Within HSE06+BSE, Rb₂LaReN₄ (space group I4̄) (remark: doubtful) is found to have a binding energy of the lowest direct exciton of 0.555 eV and an energy of the lowest bright exciton of 2.506 eV. Within r2SCAN+rVV10, a MgRh₂O₄(110) [Fd3̄m]/BeSe(110) [F4̄3m] stack is found to have a work of separation of 1.98 J/m², a shortest distance across of 1.49 Å and an interface dipole of -0.72 eV.